Crystal & Space group & Case & Theory & Remark & Result & experiment \\
\hline
YbMgSi & Pnma, No. 62 & - & r2SCAN & - & formation energy -0.53 eV per atom & - \\
ZrAl$_2$Si & I4/mmm, No. 139 & - & r2SCAN & - & unscreened plasma energy of free electrons 4.84 eV; least unscreened plasma energy over polarisations 4.50 eV; lowest plasmon 17.42 eV; sunlight absorbed by an opaque piece 43 %; daylight through a 10 nm film 15 %; width of hyperbolic range 0.00 eV & - \\
CrPd6Ag & P4/mmm & - & r2SCAN & - & mean Bader charge (Cr) 1.06 e; mean Bader charge (Pd) -0.20 e; mean Bader charge (Ag) 0.14 e & - \\
Cs$_3$Pd$_6$In$_2$Sn$_4$ & P-3m1, No. 164 & - & r2SCAN+rVV10 & - & formation energy -0.39 eV per atom & - \\
C14H17NO2 & P21 & - & HSE06 & - & calculated least direct gap 5.35 eV; calculated band gap with spin-orbit coupling 5.35 eV & - \\
YZnGa$_5$ & P4/mmm, No. 123 & - & BEEF-vdW & - & density of states within about 0.2 eV of the Fermi level 0.328 states/eV per atom & - \\
CsNaReH$_9$ & Pnma, No. 62 & - & r2SCAN & - & electron density of states mass 2.9 m_e; effective density of conduction states at 300 K 1.2e+20 per cm³; distance to the next conduction band 0.00 eV; hole mass 3.6 m_e; hole density of states mass 3.9 m_e; effective density of valence states at 300 K 1.9e+20 per cm³ & - \\
CrP2S6 & R3 & at 300 K & r2SCAN+rVV10 & metallic, and in good metals electrons carry most of the heat; the lattice part leaves out scattering by electrons, so may be too high & lattice thermal conductivity within one 100 nm grain (a) 6.7 W/(m K); lattice thermal conductivity within one 100 nm grain (b) 6.7 W/(m K); lattice thermal conductivity within one 100 nm grain (c) 1.1 W/(m K) & - \\
Sr$_2$PtCu$_3$Sb$_4$ & P-4m2, No. 115 & - & r2SCAN & - & electrons per atom (filled shells, Sb 5p) 4.0; band centre from the Fermi level (filled shells, Sb 5p) -3.45 eV & - \\
ordered ScRu$_2$Ga$_{0.5}$Al$_{0.5}$ & P4/mmm, No. 123 & substitutional Cd impurity at the Ga site, substituted fraction x = 1/4 & PBEsol & - & density of states within about 0.4 eV of the Fermi level 0.996 states/eV per atom & - \\
potassium hydroxide & P2$_1$/c, No. 14 & electrons & r2SCAN with spin–orbit coupling & - & highest power factor over relaxation time (300 K) 2.8 ×10¹⁰ W/(m K² s); highest power factor over relaxation time (600 K) 7.9 ×10¹⁰ W/(m K² s); highest power factor over relaxation time (900 K) 14 ×10¹⁰ W/(m K² s) & - \\
olivine-type calcium thiosilicate & - & holes & r2SCAN with spin–orbit coupling & - & Seebeck coefficient at 900 K (doping 1e+18 per cm³) 737 μV/K; Seebeck coefficient at 900 K (doping 1e+19 per cm³) 539 μV/K; Seebeck coefficient at 900 K (doping 1e+20 per cm³) 342 μV/K; Seebeck coefficient at 900 K (doping 1e+21 per cm³) 157 μV/K & - \\
YPt$_7$P$_2$ & I4/mmm, No. 139 & - & r2SCAN & - & shear modulus 47.1 GPa; Young's modulus 131 GPa; Poisson ratio 0.39; density 15.6 g/cm³; hydrostatic bulk modulus 205 GPa; universal anisotropy index 0.40 & - \\
kesterite-type Cu$_2$ZnGeTe$_4$(100)/tetragonal AgAlSe$_2$(101) & - & - & r2SCAN+rVV10 & - & shortest distance across 2.36 Å & - \\
Ba$_3$Bi$_4$O$_{12}$ & Im-3m, No. 229 & - & r2SCAN & - & plasma frequency 3.16 eV; rms Fermi velocity 8.93 ×10⁵ m/s; resistivity times mean free path 44.9 ×10⁻¹⁶ Ω m² & - \\
lithium niobate-type magnesium titanate & - & substitutional Mn impurity at the Ti site, Mn doping level: 12.5% & r2SCAN & - & calculated widest gap near the Fermi level 2.467 eV; calculated gap between filled and empty levels 2.467 eV & undoped MgTiO3 (R-3): band gap = 3.7 eV (298 K) \\